At the rMS-RPBEl level, Ti5In2 (C2/m) (-3% uniaxial strain along [001], other dimensions held) shows a D(E) averaged from about 0.2 eV below to about 0.2 eV above E_F of 0.932 states/eV per atom.

According to HSE06 hybrid DFT, FeInTeO6 (P4_2nm, tetragonal) has an electronic dielectric constant of 4.39, a refractive index n of 2.10, an optical birefringence of 0.105, a below-bandgap Fresnel reflectance of 0.125 and an optical polarizability of 13.2 Å³ per formula unit.

At the r2SCAN meta-GGA level, Cu5Zn4Ga (P4/mmm, tetragonal) shows a shear modulus G of 32.9 GPa, an E of 91.2 GPa, a transverse contraction ratio of 0.39, a density ρ of 8.57 g/cm^3, a bulk modulus of elasticity of 132 GPa and a universal anisotropic index of 23.

At the r2SCAN meta-GGA level, Er2ReC2 (Pnma, orthorhombic) shows an average QTAIM atomic volume of Er of 15.0 Å3, an average QTAIM atomic volume of Re of 21.9 Å3 and an average QTAIM atomic volume of C of 14.0 Å3.